Computed values

## Hf2Se3 (Cc, #9)
r2SCAN+rVV10 results
magnetic moment per formula unit: 0.00 μB

## GeMn3ScTi (P6_3mc, #186)
GGA-PBEsol results
total magnetic moment: 0.00 μB per formula unit

## As6CaLa4NaPt6 (P-3m1, #164)
r²SCAN results
total spin moment: 0.00 μB per formula unit

## BiLiMg2Te (R3m, #160)
r2SCAN+rVV10 results
total magnetic moment per formula unit: 0.00 μB

## Al2Ge4O11 (P-1, #2)
r2SCAN+D4 results
net magnetic moment: 0.00 μB per formula unit

## InPt2Th2 (P4/mbm, #127)
r²SCAN results
total magnetic moment per formula unit: 0.00 μB

## KMo2O8Tm (Pbcn, #60)
HSE results
remark: 4f moments left out
magnetic moment per formula unit: 0.00 μB

## NaNi3O6 (Pmm2, #25)
r2SCAN+U+rVV10 results
remark: the magnetic order is undecided
total spin moment per formula unit: 0.00 μB